{"formula": "NpPd3", "sg": "Pm-3m", "xc": "r2SCAN", "E above hull [meV/atom]": 0.0, "atomisation energy per atom [eV per atom]": 4.89, "density [g/cm³]": 13.15, "ΔHf (incl. SOC) [eV per atom]": -0.726}
{"formula": "TlSe-type KInS2", "xc": "r2SCAN", "E above hull [meV/atom]": 25, "atomisation energy per atom [eV per atom]": 3.43, "density [g/cm³]": 3.54}
{"formula": "RbTlHg2Br8", "sg": "P-1", "xc": "r²SCAN+rVV10", "E above hull [meV/atom]": 36, "atomisation energy per atom [eV per atom]": 2.15, "density [g/cm³]": 5.42, "ΔHf (incl. SOC) [eV per atom]": -0.769}
{"formula": "silicon diphosphate", "sg": "P21/c", "xc": "r2SCAN", "E above hull [meV/atom]": 63, "atomisation energy per atom [eV per atom]": 5.58, "density [g/cm³]": 3.56, "lab value": "density = 3.046 g/cm³ (AIII, monoclinic, single crystal, X-ray density, X-ray diffraction)"}
{"formula": "Y3PdGe2", "sg": "Pnma", "xc": "r2SCAN", "E above hull [meV/atom]": 17, "atomisation energy per atom [eV per atom]": 5.03, "density [g/cm³]": 6.14}
{"formula": "Zn2Cr3O8", "sg": "P63mc", "xc": "r²SCAN+U", "E above hull [meV/atom]": 71, "density [g/cm³]": 5.10}
{"formula": "SrPmAgTe3", "sg": "P21/m", "xc": "r²SCAN+rVV10", "remark": "4f levels left out", "E above hull [meV/atom]": 0.0, "density [g/cm³]": 6.18, "ΔHf (incl. SOC) [eV per atom]": -1.421}
{"formula": "CsErSe2", "sg": "R-3m", "xc": "r²SCAN+rVV10", "remark": "4f levels left out", "E above hull [meV/atom]": 0.0, "density [g/cm³]": 6.10}
{"formula": "Pb2Br3Cl", "sg": "C2/m", "xc": "r²SCAN+rVV10", "E above hull [meV/atom]": 38, "atomisation energy per atom [eV per atom]": 3.12, "density [g/cm³]": 5.72, "ΔHf (incl. SOC) [eV per atom]": -1.029}
{"formula": "Ba3Y2F12", "sg": "P4/mbm", "xc": "r2SCAN", "E above hull [meV/atom]": 30, "atomisation energy per atom [eV per atom]": 5.80, "density [g/cm³]": 5.09}
{"formula": "LiNpBr5", "sg": "C2/c", "xc": "r²SCAN+U", "E above hull [meV/atom]": 40, "density [g/cm³]": 4.21}
{"formula": "CeBr2Cl", "sg": "Cmcm", "xc": "r²SCAN+rVV10", "E above hull [meV/atom]": 19, "atomisation energy per atom [eV per atom]": 4.51, "density [g/cm³]": 4.77}
{"formula": "SrCaCuF6", "sg": "C2/c", "xc": "r²SCAN+U", "E above hull [meV/atom]": 96, "density [g/cm³]": 3.65}
{"formula": "Na4Dy3TmSe8", "sg": "R-3m", "xc": "r²SCAN+rVV10", "E above hull [meV/atom]": 1, "density [g/cm³]": 5.77}
{"formula": "Th(AsO4)F", "sg": "C2/m", "xc": "r2SCAN", "E above hull [meV/atom]": 0.0, "atomisation energy per atom [eV per atom]": 5.87, "density [g/cm³]": 5.73, "ΔHf (incl. SOC) [eV per atom]": -2.858}
{"formula": "V2(HPO4)3(PO4)", "sg": "P1", "xc": "r²SCAN+U", "E above hull [meV/atom]": 46, "density [g/cm³]": 3.04}
{"formula": "CsCuScBr6", "sg": "P1", "xc": "r²SCAN+rVV10", "E above hull [meV/atom]": 58, "atomisation energy per atom [eV per atom]": 3.45, "density [g/cm³]": 4.27}
{"formula": "C18H24Br4I2S8", "sg": "C2/m", "xc": "r²SCAN+rVV10", "E above hull [meV/atom]": 103, "atomisation energy per atom [eV per atom]": 4.14, "density [g/cm³]": 2.31, "ΔHf (incl. SOC) [eV per atom]": -0.060}
{"formula": "Na3Rh3PuS8", "sg": "R-3m", "xc": "r2SCAN", "E above hull [meV/atom]": 56, "atomisation energy per atom [eV per atom]": 4.18, "density [g/cm³]": 5.02, "ΔHf (incl. SOC) [eV per atom]": -1.089}
{"formula": "C8H6Br3NO", "sg": "Pca21", "xc": "r²SCAN+rVV10", "E above hull [meV/atom]": 301, "atomisation energy per atom [eV per atom]": 4.69, "density [g/cm³]": 2.34}
{"formula": "Si(SO4)2", "sg": "C2/m", "xc": "r²SCAN+rVV10", "E above hull [meV/atom]": 96, "atomisation energy per atom [eV per atom]": 4.69, "density [g/cm³]": 2.82}
{"formula": "Ag2Mn(BO3)2", "sg": "R-3", "xc": "r²SCAN+U", "E above hull [meV/atom]": 45, "density [g/cm³]": 5.57}
{"formula": "SrPtH3", "sg": "C2/c", "xc": "r2SCAN", "E above hull [meV/atom]": 12, "atomisation energy per atom [eV per atom]": 3.56, "density [g/cm³]": 7.27, "ΔHf (incl. SOC) [eV per atom]": -0.653}
{"formula": "Rb2Se2O7", "sg": "C2/c", "xc": "r2SCAN", "E above hull [meV/atom]": 0.0, "atomisation energy per atom [eV per atom]": 3.61, "density [g/cm³]": 3.66}